With PBEsol+DMFT, we obtain for FePtTaTi in F$\bar{4}$3m an electronic heat capacity coefficient γ of 39.820 mJ/(mol K²).
Calculations on MgTiZn in P4/nmm with PBEsol+DMFT yield an electronic heat capacity coefficient γ of 5.487 mJ/(mol K²).